Computed values

At the DFT (r2SCAN) level, Li4Ni3AlO8 [R-3m, no. 166] (remark: another spin order may be lower) shows a total magnetic moment of 3.01 μB/formula unit. According to DFT (r2SCAN), Ti3Ag4C2 [P-3m1] has a total magnetic moment of 0.00 μB/formula unit. At the DFT (r2SCAN) level, NaSrBi [P4/nmm, no. 129] shows a total magnetic moment of 0.00 μB/formula unit. At the DFT (r2SCAN) level, KBr3 [P4/mmm, no. 123] shows a total magnetic moment of 0.00 μB/formula unit. According to DFT-PBEsol, NaCuMnTeSe [P3m1] (remark: another spin order may be lower) has a total magnetic moment of 4.94 μB/formula unit. At the DFT (r2SCAN) level, Tb4WGa12 [Im-3m, no. 229] (remark: 4f moments left out) shows a total magnetic moment of 0.00 μB/formula unit. According to DFT (r2SCAN), Sr4HgO5 [C2, no. 5] has a total magnetic moment of 0.00 μB/formula unit. According to DFT (r2SCAN), ZnMoO4 [F-43m, no. 216] has a total magnetic moment of 0.00 μB/formula unit. At the DFT (r2SCAN) level, Ni4SnAs3 [Imm2] shows a total magnetic moment of 0.00 μB/formula unit. According to r2SCAN+D4, BiSc2I2 [R-3m, no. 166] has a total magnetic moment of 0.00 μB/formula unit. According to r2SCAN+rVV10, KNaRu3As3 [P4mm, no. 99] has a total magnetic moment of 0.00 μB/formula unit. At the DFT (r2SCAN) level, HfS2 [Fd-3m, no. 227] shows a total magnetic moment of 0.00 μB/formula unit. At the hybrid DFT (HSE06) level, TlCuHfSe3 [Cmcm, no. 63] shows a total magnetic moment of 0.00 μB/formula unit. According to DFT (r2SCAN), MgGeO2(OH)2 [Pm, no. 6] has a total magnetic moment of 0.00 μB/formula unit. At the DFT (r2SCAN) level, CuNiO2 [C2/m] shows a total magnetic moment of 0.00 μB/formula unit. At the DFT-PBE level, NaHMn2O5 [Cm, no. 8] (remark: not the ground state) shows a total magnetic moment of 6.00 μB/formula unit. At the DFT (r2SCAN) level, Mn2Fe3Pd3Ni2 [P4mm] (remark: not the ground state) shows a total magnetic moment of 20.14 μB/formula unit. According to HSE06+D3(BJ), Mg2V2I3Br5 [Cm, no. 8] (remark: not the ground state) has a total magnetic moment of 6.0 μB/formula unit. According to hybrid DFT (HSE06), CsKMoOF5 [Imm2, no. 44] (remark: another spin order may be lower) has a total magnetic moment of 1.00 μB/formula unit. At the DFT (r2SCAN) level, Th2As3Se [P4/nmm] shows a total magnetic moment of 0.00 μB/formula unit. According to MS0, NaCeSe2 [R-3m, no. 166] has a total magnetic moment of 1.0 μB/formula unit. At the LAK level, CrSn2 [P6222, no. 180] (remark: another spin order may be lower) shows a total magnetic moment of 3.70 μB/formula unit. At the r2SCAN+rVV10 level, VW2Te2Se4 [P3m1, no. 156] shows a total magnetic moment of 1.00 μB/formula unit. At the DFT-PBEsol level, Rb2VRh3As4 [Cmme, no. 67] (remark: the magnetic order is undecided) shows a total magnetic moment of 0.00 μB/formula unit.